| compound | symmetry | functional | result |
|---|---|---|---|
| Li2HgCl4 | P-42m, no. 111 | r²SCAN+rVV10 | electron occupation of the 5d subshell per mercury atom 10; occupied Hg 5d band centre relative to the VBM -4.90 eV; electron occupation of the 3p subshell per chlorine atom 5.7; occupied Cl 3p band centre relative to the VBM -1.21 eV |
| TiPd4Zn5 | P4/mmm | r2SCAN | electron occupation of the 3d subshell per titanium atom 3.2; centroid of the occupied Ti 3d PDOS (E_F = 0) -1.52 eV; electron occupation of the 4d subshell per palladium atom 9.6; centroid of the occupied Pd 4d PDOS (E_F = 0) -3.36 eV; electron occupation of the 3d subshell per zinc atom 10; centroid of the occupied Zn 3d PDOS (E_F = 0) -7.48 eV |
| Ti4Sb2N | Pbam, no. 55 | r2SCAN | electron occupation of the 3d subshell per titanium atom 3.0; centroid of the occupied Ti 3d PDOS (E_F = 0) -1.97 eV; electron occupation of the 5s subshell per antimony atom 1.5; centroid of the occupied Sb 5s PDOS (E_F = 0) -10.36 eV; electron occupation of the 5p subshell per antimony atom 3.7; centroid of the occupied Sb 5p PDOS (E_F = 0) -3.76 eV |
| Li4NiV3(PO4)4 | Pm, no. 6 | r²SCAN+U | electron occupation of the 2p subshell per oxygen atom 5.1; occupied O 2p band centre relative to the VBM -5.95 eV |
| Ba2Mg4Sn3Sb | P-4m2, no. 115 | r2SCAN | electron occupation of the 5s subshell per antimony atom 1.8; centroid of the occupied Sb 5s PDOS (E_F = 0) -9.53 eV; electron occupation of the 5p subshell per antimony atom 4.2; centroid of the occupied Sb 5p PDOS (E_F = 0) -2.89 eV |
| MgRu2Al3 | P4/mmm, no. 123 | r2SCAN | electron occupation of the 4d subshell per ruthenium atom 7.7; centroid of the occupied Ru 4d PDOS (E_F = 0) -2.34 eV; electron occupation of the 3p subshell per aluminum atom 2.2; centroid of the occupied Al 3p PDOS (E_F = 0) -3.66 eV |
| Sm9Ga4 | I4/m, no. 87 | r2SCAN | electron occupation of the 5d subshell per samarium atom 2.1; centroid of the occupied Sm 5d PDOS (E_F = 0) -1.40 eV; electron occupation of the 4s subshell per gallium atom 1.2; centroid of the occupied Ga 4s PDOS (E_F = 0) -6.20 eV; electron occupation of the 4p subshell per gallium atom 2.3; centroid of the occupied Ga 4p PDOS (E_F = 0) -1.68 eV |
| C7H14N4O3 | P-1 | r²SCAN+rVV10 | electron occupation of the 2p subshell per carbon atom 2.5; occupied C 2p band centre relative to the VBM -4.91 eV; electron occupation of the 1s subshell per hydrogen atom 0.6; occupied H 1s band centre relative to the VBM -5.76 eV; electron occupation of the 2p subshell per oxygen atom 4.8; occupied O 2p band centre relative to the VBM -2.89 eV |
| Rb4In2S5 | P-1 | r²SCAN+rVV10 | electron occupation of the 4p subshell per rubidium atom 6.0; occupied Rb 4p band centre relative to the VBM -10.23 eV; electron occupation of the 5s subshell per indium atom 0.9; occupied In 5s band centre relative to the VBM -5.80 eV; electron occupation of the 5p subshell per indium atom 1.6; electron occupation of the 3p subshell per sulfur atom 5.0 |
| Y12Fe3In2 | I4/mmm, no. 139 | r2SCAN | electron occupation of the 4d subshell per yttrium atom 2.0; centroid of the occupied Y 4d PDOS (E_F = 0) -1.35 eV; electron occupation of the 3d subshell per iron atom 6.7; centroid of the occupied Fe 3d PDOS (E_F = 0) -2.33 eV; electron occupation of the 5s subshell per indium atom 1.2; centroid of the occupied In 5s PDOS (E_F = 0) -5.61 eV |
| Ta2Nb4C3S3 | C2/c | r2SCAN | electron occupation of the 5d subshell per tantalum atom 3.8; centroid of the occupied Ta 5d PDOS (E_F = 0) -4.63 eV; electron occupation of the 4d subshell per niobium atom 4.1; centroid of the occupied Nb 4d PDOS (E_F = 0) -4.11 eV; electron occupation of the 2p subshell per carbon atom 3.2; centroid of the occupied C 2p PDOS (E_F = 0) -5.19 eV |
| TaPd9Al2 | P4/mmm, no. 123 | r2SCAN | electron occupation of the 5d subshell per tantalum atom 3.6; centroid of the occupied Ta 5d PDOS (E_F = 0) -3.41 eV; electron occupation of the 4d subshell per palladium atom 9.3; centroid of the occupied Pd 4d PDOS (E_F = 0) -3.03 eV; electron occupation of the 3p subshell per aluminum atom 1.9; centroid of the occupied Al 3p PDOS (E_F = 0) -3.85 eV |
| KZrPS5 | C2/m, no. 12 | r²SCAN+rVV10 | electron occupation of the 3p subshell per potassium atom 6.0; occupied K 3p band centre relative to the VBM -12.63 eV; electron occupation of the 4d subshell per zirconium atom 2.6; electron occupation of the 3p subshell per phosphorus atom 2.8; electron occupation of the 3p subshell per sulfur atom 4.6; occupied S 3p band centre relative to the VBM -1.97 eV |
| Ba4Nb2O9 | P6_3/m, no. 176 | r2SCAN | electron occupation of the 5p subshell per barium atom 5.9; occupied Ba 5p band centre relative to the VBM -10.58 eV; electron occupation of the 4d subshell per niobium atom 2.6; occupied Nb 4d band centre relative to the VBM -3.02 eV; electron occupation of the 2p subshell per oxygen atom 5.1; occupied O 2p band centre relative to the VBM -1.63 eV |
| SrCoRhGe2 | I-4m2 | r2SCAN | electron occupation of the 4p subshell per germanium atom 3.1; centroid of the occupied Ge 4p PDOS (E_F = 0) -3.28 eV |
| Au4In3Sb3 | P3m1, no. 156 | r2SCAN | electron occupation of the 5s subshell per antimony atom 1.8; centroid of the occupied Sb 5s PDOS (E_F = 0) -9.21 eV; electron occupation of the 5p subshell per antimony atom 3.3; centroid of the occupied Sb 5p PDOS (E_F = 0) -3.46 eV |